First-principles data

Calculations on monoclinic Cs₂Pb₂SeS₂ (space group C2/m) with r²SCAN+rVV10 yield an energy above hull (E_hull) of 25 meV/atom, a crystal binding energy relative to isolated atoms of 3.33 eV atom⁻¹, a density ρ of 5.61 g/cm3 and a DFT+SOC formation energy of -0.912 eV atom⁻¹.

With r²SCAN+rVV10, we obtain for triclinic CuC₃NH₄I (space group P-1) an energy above hull (E_hull) of 189 meV/atom, a crystal binding energy relative to isolated atoms of 4.40 eV atom⁻¹, a density ρ of 3.30 g/cm3 and a DFT+SOC formation energy of -0.108 eV atom⁻¹.

Calculations on TlPt(SO4)2 (space group C2/m) with DFT (r2SCAN) yield an energy above hull (E_hull) of 15 meV/atom, a crystal binding energy relative to isolated atoms of 4.17 eV atom⁻¹, a density ρ of 5.43 g/cm3 and a DFT+SOC formation energy of -1.123 eV atom⁻¹.

With r²SCAN+rVV10, we obtain for La3MgAlSe7 (space group P63) an energy above hull (E_hull) of 0.0 meV/atom, a crystal binding energy relative to isolated atoms of 5.06 eV atom⁻¹ and a density ρ of 5.47 g/cm3.